Simulation summary

r²SCAN, harmonic, at constant volume run on TiMn2Co4Sb3 (I-4m2) finished: harmonic heat capacity at 298 K by r2SCAN = 231 J/(mol K)
r2SCAN run on PrMg12 (I4/mmm, no. 139) finished: energy above the hull (EAH) = 0.0 meV per atom, total density of states (TDOS) at EF = 0.36 per eV per atom, bare Sommerfeld coefficient = 10.9 mJ/(mol K²), ρ_calc = 2.31 g/cm³
r2SCAN run on YTh2P3 (Immm, no. 71) finished: energy above the hull (EAH) = 11 meV per atom, cohesive energy of the solid = 6.14 eV atom⁻¹, total density of states (TDOS) at EF = 0.44 per eV per atom, bare Sommerfeld coefficient = 6.24 mJ/(mol K²), ρ_calc = 7.28 g/cm³, ΔHf (incl. SOC) = -1.780 eV atom⁻¹
PET-MAD, harmonic, on a structure that the potential relaxed and DFT didn't run on BaGa2TiO6 (R3m, no. 160) finished: ω_upper/ω_lower of the lowest phonon gap (MLIP, 1 if none) = 1, vibrational zero-point energy calculated with a machine learning force field = 64.7 meV per atom, S_vib (298 K, MLIP) = 195 J/(mol K)